Computed values

* CO2 in Pbcn, at 3 GPa: r²SCAN0 calculated electronic band gap 9.64 eV